r2SCAN+rVV10 gives BiCuP2Se6 in R-3 a √⟨u²⟩ per Cartesian component for Bi at 0 K of 0.038 Å, a √⟨u²⟩ per Cartesian component for Cu at 0 K of 0.058 Å, a √⟨u²⟩ per Cartesian component for P at 0 K of 0.048 Å and a √⟨u²⟩ per Cartesian component for Se at 0 K of 0.048 Å.
r2SCAN meta-GGA predicts that rubidium gallium chromium oxide (RbGaCr₂O₈) in C2/m, #12 has a √⟨u²⟩ per Cartesian component for Rb at 0 K of 0.055 Å, a √⟨u²⟩ per Cartesian component for Ga at 0 K of 0.041 Å, a √⟨u²⟩ per Cartesian component for Cr at 0 K of 0.041 Å and a √⟨u²⟩ per Cartesian component for O at 0 K of 0.065 Å.
r2SCAN meta-GGA predicts that GeV₄Se₄S₄ in F4̄3m, #216 has a √⟨u²⟩ per Cartesian component for Ge at 0 K of 0.039 Å, a √⟨u²⟩ per Cartesian component for V at 0 K of 0.044 Å, a √⟨u²⟩ per Cartesian component for Se at 0 K of 0.040 Å and a √⟨u²⟩ per Cartesian component for S at 0 K of 0.050 Å.
r2SCAN meta-GGA predicts that Ba2YInO5 in Cmc21 has a √⟨u²⟩ per Cartesian component for Ba at 0 K of 0.037 Å, a √⟨u²⟩ per Cartesian component for Y at 0 K of 0.036 Å, a √⟨u²⟩ per Cartesian component for In at 0 K of 0.036 Å and a √⟨u²⟩ per Cartesian component for O at 0 K of 0.060 Å.
r2SCAN+U gives delafossite AgCrO₂ a √⟨u²⟩ per Cartesian component for Ag at 0 K of 0.039 Å, a √⟨u²⟩ per Cartesian component for Cr at 0 K of 0.035 Å and a √⟨u²⟩ per Cartesian component for O at 0 K of 0.050 Å.
r2SCAN+rVV10 predicts that thallium bismuth sulfide (TlBiS₂) in R3̄m, #166 has a √⟨u²⟩ per Cartesian component for Tl at 0 K of 0.045 Å, a √⟨u²⟩ per Cartesian component for Bi at 0 K of 0.037 Å and a √⟨u²⟩ per Cartesian component for S at 0 K of 0.058 Å.
r2SCAN meta-GGA gives perovskite TbScO₃ a √⟨u²⟩ per Cartesian component for Tb at 0 K of 0.032 Å, a √⟨u²⟩ per Cartesian component for Sc at 0 K of 0.039 Å and a √⟨u²⟩ per Cartesian component for O at 0 K of 0.056 Å.
r2SCAN+U predicts that calcium bismuth manganese oxide (Ca₂BiMnO₆) in Cmc2₁, #36 has a √⟨u²⟩ per Cartesian component for Ca at 0 K of 0.050 Å, a √⟨u²⟩ per Cartesian component for Bi at 0 K of 0.031 Å, a √⟨u²⟩ per Cartesian component for Mn at 0 K of 0.040 Å and a √⟨u²⟩ per Cartesian component for O at 0 K of 0.062 Å.
r2SCAN meta-GGA gives Li2CeN2 in P-3m1 a √⟨u²⟩ per Cartesian component for Li at 0 K of 0.085 Å, a √⟨u²⟩ per Cartesian component for Ce at 0 K of 0.031 Å and a √⟨u²⟩ per Cartesian component for N at 0 K of 0.061 Å.
r2SCAN meta-GGA gives Ag₆GeO₄(SO₄) in I4₁/amd, #141 a √⟨u²⟩ per Cartesian component for Ag at 0 K of 0.045 Å, a √⟨u²⟩ per Cartesian component for Ge at 0 K of 0.038 Å, a √⟨u²⟩ per Cartesian component for S at 0 K of 0.045 Å and a √⟨u²⟩ per Cartesian component for O at 0 K of 0.064 Å.
r2SCAN+U gives CrWO4 in Cmmm a √⟨u²⟩ per Cartesian component for Cr at 0 K of 0.035 Å, a √⟨u²⟩ per Cartesian component for W at 0 K of 0.025 Å and a √⟨u²⟩ per Cartesian component for O at 0 K of 0.051 Å.
r2SCAN meta-GGA predicts that SmBi₂O₄Br in P4/mmm, #123 has a √⟨u²⟩ per Cartesian component for Sm at 0 K of 0.032 Å, a √⟨u²⟩ per Cartesian component for Bi at 0 K of 0.030 Å, a √⟨u²⟩ per Cartesian component for O at 0 K of 0.056 Å and a √⟨u²⟩ per Cartesian component for Br at 0 K of 0.052 Å.